Calculated properties

Cu6GeMoS8 (P63mc) | r2SCAN | electrons per atom (filled shells, Cu 3d): 9.7 | band centre from the valence band top (filled shells, Cu 3d): -2.34 eV | electrons per atom (filled shells, Ge 4s): 1.3 | band centre from the valence band top (filled shells, Ge 4s): -10.53 eV | electrons per atom (filled shells, Ge 4p): 2.1 | electrons per atom (filled shells, Mo 4d): 5.2
NZP-type rubidium zirconium phosphate | r2SCAN | rms displacement along one axis at 298 K (Rb): 0.189 Å | rms displacement along one axis at 298 K (Zr): 0.065 Å | rms displacement along one axis at 298 K (P): 0.072 Å | rms displacement along one axis at 298 K (O): 0.114 Å
CaF6FeMn (P4_2nm, no. 102) | r²SCAN+U | quadrupole coupling size (Mn): 24.1 MHz | highest NQR line (Mn): 7.00 MHz | field gradient Vzz (Fe): 18.3 ×10²¹ V/m² | field gradient's asymmetry (Fe): 0.24
1L-HfS3/1L-HfS2 | HSE06 with r²SCAN's spin-orbit shift | calculated lower sheet's gap: 2.01 eV | calculated upper sheet's gap: 1.94 eV
Mo2O9SbY (C2/c, no. 15), terbium dopant on an yttrium site (TbY), Wyckoff site 4e at 0, 0.13, 0.25, growth conditions giving the lowest defect formation energy | r²SCAN with HSE06 band edges | formation energy with Fermi level at valence band top (charge 0): 0.04 eV
AgCl12Pb5 (C2/m, no. 12) | r²SCAN+rVV10 | energy above hull: 90 meV/atom | cohesive energy: 3.14 eV/atom | density: 4.93 g/cm³ | formation energy with spin-orbit coupling: -1.139 eV/atom
BaCa2O3 (Immm, no. 71) | LDA | volume: 15 Å³/atom
At5Br3K8 (R-3m, no. 166), bromine monovacancy (VBr), in the growth regime where the defect forms most readily | r²SCAN+rVV10 with HSE06 band edges (remark: further charges may be stable) | formation energy with Fermi level in mid gap: -0.67 eV
Ta2AlC(0001) on SiC(111)B (F-43m) | r²SCAN+rVV10 | shortest distance across: 2.36 Å | interface dipole: -0.52 eV
Ti3Cu2In3 (P-62m) | r2SCAN | bulk modulus: 111 GPa
Bi2DyRb3S6 (C2/m, no. 12) | r²SCAN+rVV10 (remark: 4f levels left out) | energy above hull: 0.0 meV/atom | density: 5.11 g/cm³
Co4CuNi4 (I4/mmm, no. 139) | r2SCAN | density: 9.17 g/cm³ | energy above competing phases: 68 meV/atom | cohesive energy: 4.55 eV/atom | states at Fermi level: 0.87 per eV per atom